Calculated properties

| Formula | Space group | System | Method | Result |
|---|---|---|---|---|
| MgSi<sub>0.625</sub>Ge<sub>0.375</sub>N<sub>2</sub> | Pna2<sub>1</sub>, No. 33 | random alloy | DFT-r2SCAN | ΔH<sub>mix</sub> 6.3 meV/atom; Ω (regular solution model) 0.108 eV per shared site; crystallographic density D<sub>x</sub> 3.66 g cm⁻³; excess volume relative to Vegard's law 0.0 % |
| Sn<sub>6</sub>S<sub>2</sub>Se<sub>3</sub>Te | C2/m, No. 12 | - | DFT-PBEsol | volume per atom 26 Å3/atom |
| InTa(PO<sub>4</sub>)<sub>2</sub>(SO<sub>4</sub>) | Cc, No. 9 | interstitial hydrogen atom | DD-RSH-CAM | trap level E<sub>t</sub> − E<sub>v</sub> (1+/0) 5.53 eV; trap depth E<sub>c</sub> − E<sub>t</sub> (1+/0) 2.04 eV; trap level E<sub>t</sub> − E<sub>v</sub> (0/1−) 6.79 eV; trap depth E<sub>c</sub> − E<sub>t</sub> (0/1−) 0.78 eV |
| Zr<sub>2</sub>Pt | I4/mcm, No. 140 | - | DFT-r2SCAN | real dielectric function ε<sub>1</sub>(633 nm) -4.0; imaginary part of the dielectric function at 633 nm 20 |
| RbAg<sub>2</sub>NbCl<sub>8</sub> | P-1, No. 2 | - | DFT-HSE06 | theoretical minimum direct band gap 1.04 eV; theoretical E<sub>g</sub> (with SOC) 1.03 eV |
| CaScGe | P4/nmm, No. 129 | - | DFT-r2SCAN | calcium electric field gradient (V<sub>zz</sub>) -1.16 ×10²¹ V/m²; EFG asymmetry parameter η at the Ca site 0.00; absolute value of eQV_zz/h at the calcium nucleus 1.14 MHz; max. NQR freq. (Ca) 0.245 MHz; scandium electric field gradient (V<sub>zz</sub>) 0.66 ×10²¹ V/m²; EFG asymmetry parameter η at the Sc site 0.00 |
| Cs2W3O8F4 | C2 | - | r²SCAN+rVV10 | modulus of rigidity 22 GPa; Young's modulus of elasticity 52 GPa |
| HfZr3C4 | I4/mmm | - | DFT-HSE06 | volume per atom 13 Å3/atom |
| ordered Si<sub>0.5</sub>Ge<sub>0.5</sub> | P2<sub>1</sub>, No. 4 | - | PET-MAD-S 1.6 (machine-learned potential) | volume per atom 19 Å3/atom |
| Sr<sub>4</sub>Pd<sub>3</sub>In | Pmm2, No. 25 | - | DFT-r2SCAN | number of electrons in occupied 4d states per Pd atom 9.7; centroid of the occupied Pd 4d PDOS (E<sub>F</sub> = 0) -2.56 eV; number of electrons in occupied 5s states per In atom 1.6; centroid of the occupied In 5s PDOS (E<sub>F</sub> = 0) -5.51 eV; number of electrons in occupied 5p states per In atom 2.8; centroid of the occupied In 5p PDOS (E<sub>F</sub> = 0) -1.64 eV |
| CrNi<sub>8</sub> | I4/mmm, No. 139 | - | r²SCAN+rVV10 | crystallographic density D<sub>x</sub> 9.08 g cm⁻³; energy above the convex hull of competing phases 30 meV/atom; cohesion energy 4.74 eV/atom; N(E<sub>F</sub>) 1.04 per eV per atom |
| I4/mmm In (110)/P6/mmm LaZn<sub>5</sub> (10-10) stack, coincidence cell 2 | - | - | r²SCAN+rVV10 | work of separation W<sub>sep</sub> 1.90 J m-2; shortest nearest-neighbour distance across the interface 2.60 Å; work function difference (In minus LaZn<sub>5</sub>) 0.0822 eV |